DFT results

crystal & space group & functional & result \\
\hline
Rb4CuSb2Cl12 & C2/m & r2SCAN+U+rVV10 & energy above hull (E$_{hull}$) 0.0 meV atom⁻¹; electronic DOS g(E$_{F}$) 0.11 per eV per atom; unrenormalized Sommerfeld coefficient γ$_{0}$ 5.1 mJ/(mol K²); density 3.36 g/cm^3; energy of formation including the spin-orbit interaction -1.534 eV/atom \\
monoclinic AuRhTe$_{4}$ & P2/m & r2SCAN+rVV10 & energy above hull (E$_{hull}$) 0.0 meV atom⁻¹; cohesive energy (E$_{coh}$) 3.57 eV/atom; electronic DOS g(E$_{F}$) 0.22 per eV per atom; unrenormalized Sommerfeld coefficient γ$_{0}$ 3.18 mJ/(mol K²); density 8.52 g/cm^3; energy of formation including the spin-orbit interaction -0.294 eV/atom \\